Calculated properties

At the PBEsol level, Mg2SnS2Te in P3m1 shows a formation energy of -0.9 eV per atom.
According to r²SCAN+U, PrEuTiO₄ in P2₁, no. 4 (remark: 4f moments left out; the magnetic order is undecided) has a magnetic moment of 1.1 μB per atom.
At the r²SCAN+rVV10 level, Tl₂InAlTe₄ in C2, no. 5 shows an electrons per atom (filled shells, Tl 6s) of 1.9, a band centre from the valence band top (filled shells, Tl 6s) of -4.71 eV, an electrons per atom (filled shells, Tl 6p) of 1.1, an electrons per atom (filled shells, In 5s) of 1.1, a band centre from the valence band top (filled shells, In 5s) of -5.88 eV and an electrons per atom (filled shells, In 5p) of 1.7.
According to r²SCAN+D4, Ag₂SeCl₆ in R3̄, no. 148 has a density of 3.97 g/cm³ and an energy above competing phases of 29 meV/atom.